Simulation summary

Within Boltzmann equation in the hybrid HSE06, Ni2GeO4 [Fd-3m] (remark: without scattering by spins) is found to have a ratio of the best direction's lattice thermal conductivity to the worst's at 300 K by the Boltzmann equation in HSE06 of 1.00, a lattice thermal conductivity in its worst direction at 300 K by the Boltzmann equation in HSE06 of 34.67 W/(m K) and a mean lattice thermal conductivity at 300 K by the Boltzmann equation in HSE06 of 34.67 W/(m K).

AlGeTe [R$\bar{3}$m] was studied in Boltzmann equation in the hybrid HSE06+D3, where its ratio of the best direction's lattice thermal conductivity to the worst's at 300 K by the Boltzmann equation in HSE06 equals 7.33, its share of the lattice thermal conductivity that is tunnelling between modes at 300 K by the Boltzmann equation in HSE06 equals 0.28 %, its mean width of the phonons, as a share of their frequency, at 300 K by the Boltzmann equation in HSE06 equals 0.38 %, its lattice thermal conductivity in its worst direction at 300 K by the Boltzmann equation in HSE06 equals 3.44 W/(m K) and its mean lattice thermal conductivity in HSE06 at 300 K equals 17.96 W/(m K).

BiInO$_2$ [P6$_3$/mmc] was studied in Boltzmann equation in the hybrid HSE06 (remark: without scattering by electrons; metallic, and in good metals electrons carry most of the heat; the lattice part leaves out scattering by electrons, so may be too high), where its ratio of the best direction's lattice thermal conductivity to the worst's at 300 K by the Boltzmann equation in HSE06 equals 1.15, its lattice thermal conductivity in its worst direction at 300 K by the Boltzmann equation in HSE06 equals 5.86 W/(m K) and its mean lattice thermal conductivity in HSE06 at 300 K equals 6.46 W/(m K).